First-principles data

| crystal | space group | functional | conventional cell volume [Å³] | number of atoms in the cell |
|---|---|---|---|---|
| TiTaSi$_2$ | Pmm2 | PET-OMat-S (machine-learned potential) | 61.68 | 4 |